Simulation summary

According to DFT-r2SCAN, HfNiPdAl (P-3m1) (remark: metallic, and in good metals electrons carry most of the heat) has a B/G of 2.65, a longitudinal wave speed c_L of 5.02 km/s, a shear wave velocity of 2.52 km/s, a mean sound velocity v_m of 2.82 km/s, a Debye temperature (Θ_D) of 337 K and a glass limit of κ_lat of 0.90 W/m-K.